Q: What does r2SCAN+SOC give for the point defect Va_Zr^{×} in NbZr2CN2 (space group I4/mmm, No. 139) (30 atoms per supercell, pure elements as reference) (remark: doubtful: it includes the strain energy of another functional's geometry)?
A: The energy of formation is 3.26 eV.